Computed values

## Fe$_{3}$RuCu$_{2}$Al$_{6}$ (I4mm, no. 107)
GGA-PBEsol results
formation energy: -0.38 eV per atom

## SrRhO$_{3}$ (I4/mcm, no. 140)
r²SCAN results
absorption of a small sphere in water (400 to 700 nm): 28 μm²/μm³
absorption of a small sphere in water (700 to 1350 nm): 7.9 μm²/μm³